Calculated properties

Formula	Symmetry	Method	Result
Ba3In4Sn2	C2/m	r2SCAN	EFG Vzz (Sn) -11.5 ×10²¹ V/m²; EFG asymmetry parameter η at the Sn site 0.16
CaSn2S5	P-1	r2SCAN+rVV10	EFG Vzz (Ca) 2.10 ×10²¹ V/m²; EFG asymmetry parameter η at the Ca site 0.42; size of the Ca NMR quadrupolar coupling CQ 2.08 MHz; highest NQR transition frequency for Ca 0.437 MHz
Ag3Mn4ZrO12	Im-3	r2SCAN+U	EFG Vzz (Zr) 0.00 ×10²¹ V/m²; EFG Vzz (O) -5.74 ×10²¹ V/m²; EFG asymmetry parameter η at the O site 0.98; size of the O NMR quadrupolar coupling CQ 3.55 MHz; highest NQR transition frequency for O 0.943 MHz
BaCuAl	Pnma	r2SCAN	EFG Vzz (Ba) 6.89 ×10²¹ V/m²; EFG asymmetry parameter η at the Ba site 0.32; size of the Ba NMR quadrupolar coupling CQ 39.3 MHz; highest NQR transition frequency for Ba 20.0 MHz; EFG Vzz (Cu) 5.17 ×10²¹ V/m²; EFG asymmetry parameter η at the Cu site 0.54
Cs2KInBi2	Ibam	r2SCAN+rVV10	EFG Vzz (Bi) -60.9 ×10²¹ V/m²; EFG asymmetry parameter η at the Bi site 0.09; size of the Bi NMR quadrupolar coupling CQ 621 MHz; highest NQR transition frequency for Bi 104 MHz
Np2H4S	R-3m	r2SCAN	EFG Vzz (S) 0.63 ×10²¹ V/m²; EFG asymmetry parameter η at the S site 0.69; size of the S NMR quadrupolar coupling CQ 1.06 MHz; highest NQR transition frequency for S 0.573 MHz
Ba2FeScAsO3	P4/nmm	r2SCAN	EFG Vzz (Fe) 1.38 ×10²¹ V/m²; EFG asymmetry parameter η at the Fe site 0.72; EFG Vzz (Sc) 5.30 ×10²¹ V/m²; EFG asymmetry parameter η at the Sc site 0.07; size of the Sc NMR quadrupolar coupling CQ 28.2 MHz; highest NQR transition frequency for Sc 6.04 MHz
ZrTa5Mo6	Immm	r2SCAN	EFG Vzz (Zr) -1.15 ×10²¹ V/m²; EFG asymmetry parameter η at the Zr site 0.10; size of the Zr NMR quadrupolar coupling CQ 4.92 MHz; highest NQR transition frequency for Zr 1.47 MHz
LaPd2InGa2	P-3m1	r2SCAN	EFG Vzz (Ga) 2.64 ×10²¹ V/m²; EFG asymmetry parameter η at the Ga site 0.00; size of the Ga NMR quadrupolar coupling CQ 10.9 MHz; highest NQR transition frequency for Ga 5.47 MHz
AgTaS3	P21/m	r2SCAN+rVV10	EFG Vzz (Ag) 13.3 ×10²¹ V/m²; EFG asymmetry parameter η at the Ag site 0.99; EFG Vzz (Ta) 20.5 ×10²¹ V/m²; EFG asymmetry parameter η at the Ta site 0.89; size of the Ta NMR quadrupolar coupling CQ 1572 MHz; highest NQR transition frequency for Ta 308 MHz
CaMg3Ag2	P6/mmm	r2SCAN	EFG Vzz (Ca) 0.96 ×10²¹ V/m²; EFG asymmetry parameter η at the Ca site 0.00; size of the Ca NMR quadrupolar coupling CQ 0.949 MHz; highest NQR transition frequency for Ca 0.203 MHz; EFG Vzz (Mg) 1.60 ×10²¹ V/m²; EFG asymmetry parameter η at the Mg site 0.23
SrAuSn3	Cmmm	r2SCAN	EFG Vzz (Sr) -1.23 ×10²¹ V/m²; EFG asymmetry parameter η at the Sr site 0.20; size of the Sr NMR quadrupolar coupling CQ 9.09 MHz; highest NQR transition frequency for Sr 1.51 MHz
Ti12In3Ga	P4/mmm	r2SCAN	EFG Vzz (Ga) -0.32 ×10²¹ V/m²; EFG asymmetry parameter η at the Ga site 0.00; size of the Ga NMR quadrupolar coupling CQ 1.32 MHz; highest NQR transition frequency for Ga 0.659 MHz
SrNp2F11	Ibam	r2SCAN+U	EFG Vzz (Sr) 3.19 ×10²¹ V/m²; EFG asymmetry parameter η at the Sr site 0.44; size of the Sr NMR quadrupolar coupling CQ 23.6 MHz; highest NQR transition frequency for Sr 3.86 MHz
Tl3In(AsO4)2	C2/m	r2SCAN	EFG Vzz (In) 5.20 ×10²¹ V/m²; EFG asymmetry parameter η at the In site 0.19; size of the In NMR quadrupolar coupling CQ 97.1 MHz; highest NQR transition frequency for In 16.1 MHz; EFG Vzz (As) -4.46 ×10²¹ V/m²; EFG asymmetry parameter η at the As site 0.80
Ba5InGa2	I4/mcm	r2SCAN	EFG Vzz (In) -3.91 ×10²¹ V/m²; EFG asymmetry parameter η at the In site 0.00; size of the In NMR quadrupolar coupling CQ 73.1 MHz; highest NQR transition frequency for In 12.2 MHz; EFG Vzz (Ga) -6.59 ×10²¹ V/m²; EFG asymmetry parameter η at the Ga site 0.06